DFT results

rubidium pentafluoroantimonate (space group Cmcm)
functional: DFT-PBEsol
unit cell volume: 604.3 Å³
number of formula units Z: 4

double perovskite Ca2FeMoO6
functional: DFT (r2SCAN)
volume of the unit cell: 228.8 Å³
number of atoms in the cell: 20
volume per atom: 11.44 Å³

Ta4AlW5 (space group P4/mmm)
functional: r2SCAN+SOC
cell volume (Z = 1): 165.4 Å³

In3PAsSb (space group Imm2)
functional: DFT-PBEsol
cell volume V (12 atoms): 350.8 Å³
volume per atom: 29.23 Å³